At the r2SCAN+D4 level, NbMoSi4P8 [Pm] shows a unit cell volume of 263.9 Å³ and a number of formula units Z of 1.
According to SevenNet-0 (machine-learned potential), Mg4Zn2CoNiF16 [P-1] has a unit cell volume of 279.9 Å³ and a number of atoms in the cell of 24.
At the PET-MAD-S 1.6+D3(BJ) (machine-learned potential) level, Hg3S2Se [P3m1] shows a unit cell volume of 322.1 Å³, a number of atoms in the cell of 12 and a volume per atom of 26.85 Å³.
At the PBE level, alpha-tin [Fd-3m] shows a unit cell volume (8 atoms) of 294.6 Å³.